{"formula": "V₂FeBeP₂", "sg": "Pccm", "xc": "r2SCAN+rVV10", "total magnetic moment per formula unit [Bohr magnetons]": 0.00}
{"formula": "LaMnC", "sg": "P4/nmm", "xc": "r²SCAN", "remark": "the magnetic order is undecided", "total magnetic moment per formula unit [Bohr magnetons]": 1.7}